## Rb3ZnF6 (rubidium zinc fluoride) (I4/m)
r2SCAN meta-GGA results
E_hull: 12 meV per atom
crystal binding energy relative to isolated atoms: 3.50 eV per atom
Fermi-level density of states: 0.54 per eV per atom
γ_bare: 12.7 mJ/(mol K²)
density: 4.01 g/cc

## Fe5Pd2Pt5 intermetallic (C2/m)
r2SCAN meta-GGA results
E_hull: 66 meV per atom
crystal binding energy relative to isolated atoms: 5.23 eV per atom
Fermi-level density of states: 0.57 per eV per atom
γ_bare: 16.1 mJ/(mol K²)
density: 14.32 g/cc
formation energy with SOC: -0.219 eV per atom

## Fe4Co3 intermetallic (R-3m)
r2SCAN meta-GGA results
E_hull: 26 meV per atom
crystal binding energy relative to isolated atoms: 4.87 eV per atom
Fermi-level density of states: 0.39 per eV per atom
γ_bare: 6.51 mJ/(mol K²)
density: 8.32 g/cc

## YPt3Si2 (yttrium platinum silicide) (C2/m)
r2SCAN meta-GGA results
E_hull: 5 meV per atom
crystal binding energy relative to isolated atoms: 6.19 eV per atom
Fermi-level density of states: 0.46 per eV per atom
γ_bare: 6.54 mJ/(mol K²)
density: 12.08 g/cc
formation energy with SOC: -1.086 eV per atom

## CoRhSe4 (cobalt rhodium selenide) (P2/m)
r²SCAN+rVV10 results
E_hull: 74 meV per atom
crystal binding energy relative to isolated atoms: 3.97 eV per atom
Fermi-level density of states: 0.67 per eV per atom
γ_bare: 9.42 mJ/(mol K²)
density: 7.14 g/cc

## Ta2V4C3As3 (C2/c)
r2SCAN meta-GGA results
E_hull: 30 meV per atom
crystal binding energy relative to isolated atoms: 6.13 eV per atom
Fermi-level density of states: 0.46 per eV per atom
γ_bare: 13.1 mJ/(mol K²)
density: 9.02 g/cc
formation energy with SOC: -0.628 eV per atom

## infinite-layer SrCuO2 (P4/mmm)
r2SCAN meta-GGA results
E_hull: 9 meV per atom
crystal binding energy relative to isolated atoms: 4.77 eV per atom
Fermi-level density of states: 0.05 per eV per atom
γ_bare: 0.48 mJ/(mol K²)
density: 5.78 g/cc
measured: SrCuO2 (Cmcm): density 5.32 g/cm³ (single crystal, X-ray density)

## TaPtSi (tantalum platinum silicide) (Pnma)
r2SCAN meta-GGA results
E_hull: 0.0 meV per atom
crystal binding energy relative to isolated atoms: 6.86 eV per atom
Fermi-level density of states: 0.48 per eV per atom
γ_bare: 3.39 mJ/(mol K²)
density: 14.83 g/cc
formation energy with SOC: -0.742 eV per atom

## Zr3Mn8Zn intermetallic (P3m1)
r2SCAN meta-GGA results
E_hull: 62 meV per atom
crystal binding energy relative to isolated atoms: 3.79 eV per atom
Fermi-level density of states: 0.72 per eV per atom
γ_bare: 20.3 mJ/(mol K²)
density: 6.75 g/cc

## La2Cu3InAl4 intermetallic (P-4m2)
r2SCAN meta-GGA results
E_hull: 65 meV per atom
crystal binding energy relative to isolated atoms: 4.08 eV per atom
Fermi-level density of states: 0.40 per eV per atom
γ_bare: 9.4 mJ/(mol K²)
density: 5.80 g/cc

## Sr2CoIrSi2 (strontium cobalt iridium silicide) (P-4m2)
r²SCAN+rVV10 results
E_hull: 10 meV per atom
crystal binding energy relative to isolated atoms: 4.96 eV per atom
Fermi-level density of states: 0.46 per eV per atom
γ_bare: 6.54 mJ/(mol K²)
density: 5.69 g/cc
formation energy with SOC: -0.604 eV per atom

## Ba8PdZn2 (C2/m)
r2SCAN meta-GGA results
E_hull: 76 meV per atom
crystal binding energy relative to isolated atoms: 2.26 eV per atom
Fermi-level density of states: 0.84 per eV per atom
γ_bare: 21.9 mJ/(mol K²)
density: 4.62 g/cc